DFT results

formula; symmetry; functional; remark; result
CaAlSnH; P3m1; HSE06 hybrid DFT; -; "calculated minimum direct band gap 1.66 eV; calculated E_g (with SOC) 0.74 eV; calculated smallest same-k valence-to-conduction gap with SOC 1.65 eV"
Cs2Cu(CO3)2; C2/m; r2SCAN meta-GGA; -; hole eff. mass (b direction) 1.2 mₑ
Cs4U3Si4O17; Cm; r2SCAN+U; -; "valence band edge splitting ΔE_v between spin channels 2.31 eV; onset of opposite-spin states above the bottom of the conduction band 0.37 eV"
orthorhombic calcium silicon nitride; -; r2SCAN meta-GGA; -; "ΔE_hull 14 meV per atom; E_coh per atom 5.52 eV/atom; density 3.31 g/cc"
AgZn2; C2/m; r2SCAN meta-GGA; metallic, and in good metals electrons carry most of the heat; "B/G 2.76; compressional wave velocity 4.15 km/s; transverse elastic wave velocity v_t 2.05 km/s; average acoustic velocity 2.30 km/s; Debye temperature θ_D 277 K; κ_ph,min 0.75 W/m·K"
PdSbO4; Cmmm, No. 65; r2SCAN meta-GGA; -; g(E_F) 0.19 per eV per atom
cristobalite-type boron phosphate; -; DD-RSH-CAM; -; calculated energy gap 12.4 eV
BaCoGe; C2/m, No. 12; r2SCAN meta-GGA; -; "mean Ba Bader volume 29.2 Å³; mean Co Bader volume 18.0 Å³; mean Ge Bader volume 30.6 Å³"